Calculated properties

Formula & Symmetry & Functional & Result \\
\hline
Ca2C2H & C2/c & r2SCAN & principal component of the electric field gradient at the hydrogen site -0.27 ×10²¹ V/m²; hydrogen electric field gradient (EFG) asymmetry parameter 0.13; magnitude of C_Q(H) 0.019 MHz; highest zero-field quadrupole resonance frequency of the H nuclei 0.015 MHz \\
EuPtSn & Pnma & r2SCAN & principal component of the electric field gradient at the europium site 6.24 ×10²¹ V/m²; europium electric field gradient (EFG) asymmetry parameter 0.27; magnitude of C_Q(Eu) 136 MHz; highest zero-field quadrupole resonance frequency of the Eu nuclei 40.3 MHz; principal component of the electric field gradient at the tin site 10.1 ×10²¹ V/m²; tin electric field gradient (EFG) asymmetry parameter 0.42 \\
SrMgV(PO4)2 & P-1 & r²SCAN+U & principal component of the electric field gradient at the strontium site 6.77 ×10²¹ V/m²; strontium electric field gradient (EFG) asymmetry parameter 0.89; magnitude of C_Q(Sr) 49.9 MHz; highest zero-field quadrupole resonance frequency of the Sr nuclei 7.76 MHz; principal component of the electric field gradient at the magnesium site -2.03 ×10²¹ V/m²; magnesium electric field gradient (EFG) asymmetry parameter 0.38 \\
TlBaPaS4 & I4mm & r²SCAN+rVV10 & principal component of the electric field gradient at the protactinium site -12.6 ×10²¹ V/m²; protactinium electric field gradient (EFG) asymmetry parameter 0.00 \\
ordered Na0.5Li0.5AgCl3 & C2/c & r²SCAN+rVV10 & principal component of the electric field gradient at the sodium site -0.35 ×10²¹ V/m²; sodium electric field gradient (EFG) asymmetry parameter 0.18; magnitude of C_Q(Na) 0.886 MHz; highest zero-field quadrupole resonance frequency of the Na nuclei 0.445 MHz; principal component of the electric field gradient at the lithium site -0.08 ×10²¹ V/m²; lithium electric field gradient (EFG) asymmetry parameter 0.34 \\
TlSrUBr6 & P-31c & r²SCAN+U & principal component of the electric field gradient at the bromine site -8.08 ×10²¹ V/m²; bromine electric field gradient (EFG) asymmetry parameter 0.62; magnitude of C_Q(Br) 60.3 MHz; highest zero-field quadrupole resonance frequency of the Br nuclei 32.0 MHz \\
La2RuZn2 & C2/m & r2SCAN & principal component of the electric field gradient at the ruthenium site -13.1 ×10²¹ V/m²; ruthenium electric field gradient (EFG) asymmetry parameter 0.44; magnitude of C_Q(Ru) 146 MHz; highest zero-field quadrupole resonance frequency of the Ru nuclei 42.2 MHz \\
SrAgZn & Imm2 & r2SCAN & principal component of the electric field gradient at the silver site 4.46 ×10²¹ V/m²; silver electric field gradient (EFG) asymmetry parameter 0.08; principal component of the electric field gradient at the zinc site 0.74 ×10²¹ V/m²; zinc electric field gradient (EFG) asymmetry parameter 0.18; magnitude of C_Q(Zn) 2.18 MHz; highest zero-field quadrupole resonance frequency of the Zn nuclei 0.650 MHz \\
LaHfCu & P4/nmm & r2SCAN & principal component of the electric field gradient at the lanthanum site -21.9 ×10²¹ V/m²; lanthanum electric field gradient (EFG) asymmetry parameter 0.00; magnitude of C_Q(La) 109 MHz; highest zero-field quadrupole resonance frequency of the La nuclei 23.4 MHz; principal component of the electric field gradient at the hafnium site 16.9 ×10²¹ V/m²; hafnium electric field gradient (EFG) asymmetry parameter 0.00 \\
double perovskite Ba2YSbO6 & - & r2SCAN & principal component of the electric field gradient at the barium site 0.00 ×10²¹ V/m²; principal component of the electric field gradient at the yttrium site 0.00 ×10²¹ V/m²; principal component of the electric field gradient at the antimony site 0.00 ×10²¹ V/m²; principal component of the electric field gradient at the oxygen site 6.52 ×10²¹ V/m²; oxygen electric field gradient (EFG) asymmetry parameter 0.00; magnitude of C_Q(O) 4.04 MHz \\
C36H20Fe4O12P2S2 & P-1 & r²SCAN+rVV10 & principal component of the electric field gradient at the phosphorus site 3.98 ×10²¹ V/m²; phosphorus electric field gradient (EFG) asymmetry parameter 0.13; principal component of the electric field gradient at the sulfur site 18.0 ×10²¹ V/m²; sulfur electric field gradient (EFG) asymmetry parameter 0.38; magnitude of C_Q(S) 30.3 MHz; highest zero-field quadrupole resonance frequency of the S nuclei 15.5 MHz \\
Sc8PTe4S3 & R-3m & r2SCAN & principal component of the electric field gradient at the phosphorus site -0.19 ×10²¹ V/m²; phosphorus electric field gradient (EFG) asymmetry parameter 0.00; principal component of the electric field gradient at the sulfur site -1.10 ×10²¹ V/m²; sulfur electric field gradient (EFG) asymmetry parameter 0.54; magnitude of C_Q(S) 1.84 MHz; highest zero-field quadrupole resonance frequency of the S nuclei 0.962 MHz \\